Calculated properties

formula; symmetry; functional; ρλ along the worst axis [×10⁻¹⁶ Ω m²]
Sc6WTe2; P-62m; r2SCAN; 32.0
MgCu3Zn3; P63/m; r2SCAN; 11.4